Computed values

With r2SCAN, we obtain for tetragonal Ag₅SF₄ in I4/m, no. 87 an unscreened intraband plasma energy of 1.93 eV, a lowest of the three principal unscreened plasma energies of 1.20 eV, a lowest plasmon energy ħω_pl of 1.22 eV, an energy width of the transparent range above the plasmon of 0.00 eV, a solar absorptance at zero transmittance of 77 % and a visible transmittance T_vis at a film thickness of 10 nm of 81 %.